Calculated properties

Formula & Symmetry & Case & Functional & Cleavage energy [J m-2] \\
\hline
Janus SnSSe & P3m1 & sheet, 1 layer & PBE+D3(BJ) & 0.34 \\
indium gallium selenide In$_5$GaSe$_6$ & No. 8 & free-standing 2D crystal, 2L & PBE+D3(BJ) & 0.31 \\